Simulation summary

[rev-vdW-DF2] cubic Ti₃Sb: DOS near EF (about ±0.2 eV) = 1.668 states/eV per atom
[DFT-PBEsol] half-Heusler TiNiSb: DOS near EF (about ±0.2 eV) = 1.187 states/eV per atom, ⟨vF⟩ = 2.377 10⁵ m/s, G_VRH = 63.98 GPa, modulus of elasticity (Hill average) = 166.6 GPa, C11 = 227.0 GPa, C12 = 96.36 GPa
[DFT-PBEsol] ZrAg₂Zn (space group #225), using the ZrCu₂Zn cell parameters: DOS near EF (about ±0.2 eV) = 0.293 states/eV per atom, ⟨vF⟩ = 6.345 10⁵ m/s
[DFT-PBEsol] B19 MoPt, +2.25% isotropic strain within the (010) plane: DOS near EF (about ±0.2 eV) = 0.705 states/eV per atom, ⟨vF⟩ = 4.000 10⁵ m/s, isotropically averaged Drude plasma energy = 5.123 eV, product of resistivity and electron mean free path, averaged over directions = 9.358 10⁻¹⁶ Ω m², total energy per atom referenced to zero strain = 29.08 meV atom⁻¹, mean in-plane stress (negative in compression) = 13.42 GPa